According to DFT-PBEsol, a neutral gallium antisite on the phosphorus site (site 1 of 2) in trigonal Ga₆P₂AsSb₃ (space group No. 156) (36-atom cell) has a M_tot per cell of 0.000 μ_B and a maximum spin magnetic moment on a single atom of 0.000 μ_B.

At the DFT-PBE level, a neutral La vacancy (site 1 of 3) in La3YO6 (space group P3m1) (30-atom cell) shows a M_tot per cell of 2.999 μ_B and a maximum spin magnetic moment on a single atom of 0.263 μ_B.

According to DFT-r2SCAN, tantalum-site hafnium (site 2 of 2) in monoclinic YLuTa₂O₈ (space group No. 3) (1 in 4) has a M_tot per cell of 1 μ_B and a maximum spin magnetic moment on a single atom of 0.225 μ_B.

At the DFT-PBE level, a neutral phosphorus antisite on the gallium site (site 2 of 2) in tetragonal Ga₃AlP₄ (space group No. 115) (32-atom cell) (remark: doubtful) shows a M_tot per cell of 0.222 μ_B and a maximum spin magnetic moment on a single atom of 0.028 μ_B.

At the RPBE level, a neutral Nb vacancy in Li2TaNbO6 (space group R3) (40-atom cell) (remark: doubtful) shows a M_tot per cell of 5 μ_B.

At the DFT (LDA) level, magnesium-site silver (site 1 of 4) in orthorhombic Mg₄GeSiO₈ (space group No. 46) (1 in 8) (remark: doubtful) shows a M_tot per cell of 0.998 μ_B.

According to DFT (LDA), chromium-site cobalt in spinel cadmium thiochromite (space group No. 227) (12.5% Co) has a M_tot per cell of 21 μ_B and a maximum spin magnetic moment on a single atom of 3.168 μ_B.

According to vdW-DF-cx, Cd substituting for B in cristobalite-type BPO4 (space group I-4) (1 in 5) has a M_tot per cell of 1 μ_B and a maximum spin magnetic moment on a single atom of 0.080 μ_B.

According to RPBE, a neutral Sb vacancy in In2AlGaAs3Sb (space group Pm) (32-atom cell) (remark: doubtful: the moment doesn't fit the electron count, so bands are partly filled on this k-mesh) has a M_tot per cell of 0.503 μ_B and a maximum spin magnetic moment on a single atom of 0.190 μ_B.

At the DFT-PBE level, a neutral interstitial hydrogen atom in orthorhombic FeNiF₄ (space group No. 65) (24-atom cell) (remark: doubtful: the moment doesn't fit the electron count, so bands are partly filled on this k-mesh) shows a M_tot per cell of 9.536 μ_B and a maximum spin magnetic moment on a single atom of 3.347 μ_B.

According to DFT-PBE, oxygen-site nitrogen (next to 3 In and 1 Zn) in tetragonal CdZnIn₄O₈ (space group No. 119) (1 in 16) has a M_tot per cell of 0.999 μ_B and a maximum spin magnetic moment on a single atom of 0.427 μ_B.

At the DFT-PBEsol level, aluminum-site silicon (site 1 of 3) in trigonal InAl₃N₄ (space group No. 156) (1 in 12) (remark: doubtful) shows a M_tot per cell of 0.114 μ_B and a maximum spin magnetic moment on a single atom of 0.012 μ_B.

According to DFT-PBE, a neutral molybdenum antisite on the selenium site in a sheet of molybdenum(IV) selenide (under -1% of biaxial strain in its plane, 36-atom cell) has a M_tot per cell of 2 μ_B and a maximum spin magnetic moment on a single atom of 1.389 μ_B.

According to DFT-PBEsol, germanium-site antimony in hexagonal Ge₃Si₃N₈ (space group No. 174) (1 in 6) (remark: doubtful) has a M_tot per cell of 0.329 μ_B and a maximum spin magnetic moment on a single atom of 0.055 μ_B.

At the DFT-PBEsol level, a neutral chlorine monovacancy in cubic Cs₂ScAgCl₆ (space group No. 225) (30-atom cell) shows a M_tot per cell of 1.001 μ_B and a maximum spin magnetic moment on a single atom of 0.224 μ_B.

At the DFT-PBE level, a neutral phosphorus monovacancy in zuktamrurite (iron diphosphide) (24-atom cell) shows a M_tot per cell of 0.985 μ_B and a maximum spin magnetic moment on a single atom of 0.233 μ_B.

According to DFT-PBEsol, Y substituting for Zr (4-fold site) in HfZr3O8 (space group P-42m) (16.7% Y) has a M_tot per cell of 0.976 μ_B and a maximum spin magnetic moment on a single atom of 0.062 μ_B.

At the PBEsol0 level, lithium-site nickel in chalcopyrite lithium indium ditelluride (space group No. 122) (1 in 8) shows a M_tot per cell of 1 μ_B and a maximum spin magnetic moment on a single atom of 0.927 μ_B.

At the r2SCAN+rVV10 level, a neutral arsenic monovacancy (next to 6 Ag and 3 Na) in trigonal Na₃Sc₃Ag₆As₄P₂ (space group No. 150) (36-atom cell) (remark: doubtful) shows a M_tot per cell of 1 μ_B and a maximum spin magnetic moment on a single atom of 0.116 μ_B.

According to SCAN, a neutral aluminum monovacancy (4-fold site) in monoclinic Al₂CS (space group No. 8) (under -1.6% of biaxial strain in the (11-20) plane (on the ordered crystal's own axes), 32-atom cell) (remark: doubtful: the moment doesn't fit the electron count, so bands are partly filled on this k-mesh) has a M_tot per cell of 1.222 μ_B and a maximum spin magnetic moment on a single atom of 0.491 μ_B.

According to DFT (LDA), germanium-site phosphorus (site 3 of 5) in trigonal Si₃Ge₅ (space group No. 156) (20% P) (remark: doubtful) has a M_tot per cell of 0.004 μ_B and a maximum spin magnetic moment on a single atom of 0.001 μ_B.

At the PBE+D3 level, tellurium-site iodine in a sheet of BiSbSe₂Te (14.3% I) (remark: doubtful) shows a M_tot per cell of 0.001 μ_B and a maximum spin magnetic moment on a single atom of 0.000 μ_B.

According to DFT-PBEsol, a neutral N vacancy (site 2 of 2) in β-Si3N4 (space group P63/m) (28-atom cell) (remark: doubtful) has a M_tot per cell of 0.294 μ_B and a maximum spin magnetic moment on a single atom of 0.073 μ_B.

According to DFT-r2SCAN, a neutral Cd-on-Ge antisite in Cd2GeSiO6 (space group R3) (40-atom cell) has a M_tot per cell of 2 μ_B and a maximum spin magnetic moment on a single atom of 0.220 μ_B.